{"formula": "stannite Ag2S4SiZn", "xc": "r2SCAN+D3(BJ)-ATM+SOC", "enthalpy of formation [eV/atom]": -0.63}
{"formula": "AlCo2Mn", "sg": "No. 225", "case": "-0.8% isotropic strain within the (001) plane", "xc": "PBEsol", "remark": "without LO-TO splitting", "highest-frequency Γ mode without LO–TO splitting [1/cm]": 364}
{"formula": "germanium monoxide", "sg": "No. 19", "xc": "r2SCAN", "electron Fröhlich coupling constant": 0.979, "electron polaron stabilization energy [meV]": 66, "polaronic electron mass [mₑ]": 0.68, "dimensionless Fröhlich hole–phonon coupling constant": 1.16, "binding energy of the hole polaron [meV]": 78, "hole-polaron mass m_pol [mₑ]": 1.0}
{"formula": "Mg4MnSe5", "sg": "No. 8", "xc": "r2SCAN+rVV10", "bulk modulus divided by modulus of rigidity": 3.12, "vl [km/s]": 4.57, "transverse sound velocity [km/s]": 2.17, "mean acoustic wave velocity [km/s]": 2.44, "Debye temperature θD [K]": 246, "theoretical minimum κL [W/mK]": 0.57}
{"formula": "a-Ga27Ge5Se68", "xc": "r2SCAN+rVV10", "remark": "a learned potential made the glass; its conductivities tend to be high", "Cahill-Watson-Pohl minimum thermal conductivity at room temperature [W/mK]": 0.33, "Cahill–Pohl κ_min in the high-temperature limit [W/mK]": 0.34, "longitudinal speed of sound [km/s]": 2.61, "transverse speed of sound [km/s]": 1.48}
{"formula": "hexagonal MoS2 (0001)/GaAs (110)", "xc": "r2SCAN+rVV10 with HSE06 band edges", "valence band offset (MoS2 relative to GaAs) [eV]": -0.50, "conduction band offset (MoS2 relative to GaAs) [eV]": -0.36}
{"formula": "WTeO6", "sg": "R-3", "xc": "r2SCAN", "electronic part of the relative permittivity at the r²SCAN level": 5.39}
{"formula": "terbium arsenide", "sg": "No. 225", "xc": "HSE06", "σ/τ at zero doping and T = 300 K [×10¹⁸ per Ω m s]": 78, "σ/τ at zero doping and T = 600 K [×10¹⁸ per Ω m s]": 79, "σ/τ at zero doping and T = 900 K [×10¹⁸ per Ω m s]": 82}
{"formula": "Pt2PuSi2", "sg": "No. 129", "xc": "r2SCAN", "mass per unit volume [g/cm³]": 13.1}
{"formula": "AlGaNi4Ti2", "sg": "No. 123", "xc": "r2SCAN", "DOS(EF) [per eV per atom]": 0.82}
{"formula": "I4/mmm Gd2BiO2(001) on Pm-3m ScRh3(100), fit 2", "xc": "r2SCAN+rVV10", "ideal work of separation (W_sep) [J m⁻²]": 3.31, "shortest nearest-neighbour distance across the interface [angstrom]": 2.76, "ΔΦ (Gd2BiO2 relative to ScRh3) [eV]": -0.951}
{"formula": "Pt5V4Zn", "sg": "No. 123", "xc": "r2SCAN", "number of 3d electrons per vanadium atom in filled states": 3.9, "centroid of the occupied V 3d PDOS (EF = 0) [eV]": -1.90, "number of 5d electrons per platinum atom in filled states": 8.9, "centroid of the occupied Pt 5d PDOS (EF = 0) [eV]": -4.21, "number of 3d electrons per zinc atom in filled states": 10, "centroid of the occupied Zn 3d PDOS (EF = 0) [eV]": -7.59}
{"formula": "Au2BaCaGe2", "sg": "No. 164", "xc": "r2SCAN", "DOS(EF) [per eV per atom]": 0.42}
{"formula": "Ag2Mg4Pd", "sg": "No. 166", "xc": "r2SCAN", "average volume per atom [A^3/atom]": 19.1}
{"formula": "Co2MnTi3", "sg": "No. 123", "xc": "r2SCAN", "number of 3d electrons per titanium atom in filled states": 2.9, "centroid of the occupied Ti 3d PDOS (EF = 0) [eV]": -2.11, "number of 3d electrons per manganese atom in filled states": 6.0, "centroid of the occupied Mn 3d PDOS (EF = 0) [eV]": -1.39, "number of 3d electrons per cobalt atom in filled states": 7.8, "centroid of the occupied Co 3d PDOS (EF = 0) [eV]": -2.43}
{"formula": "GeLi8O6", "sg": "No. 185", "xc": "Boltzmann equation in r2SCAN", "r2SCAN BTE coherent share of κ_lat at room temperature [%]": 10.71, "ratio of maximum to minimum directional lattice thermal conductivity at room temperature from the Boltzmann transport equation with the r2SCAN functional": 1.06, "r2SCAN BTE phonon thermal conductivity κph in the direction of poorest heat conduction at room temperature [W/mK]": 7.24, "r2SCAN Boltzmann-equation mean phonon linewidth relative to frequency at room temperature [%]": 2.40, "average lattice thermal conductivity at room temperature (r2SCAN) [W/mK]": 7.51}